Simulation summary

Within r2SCAN+U+rVV10, Tl2AgCrBr6 (No. 14) is found to have a magnetic moment of 0.00 μB/atom.
Within GGA-PBEsol, the CoPtCu4(10-10) surface (No. 164) (4.5 Å film) is found to have a magnetic moment of 0.28 μB/atom.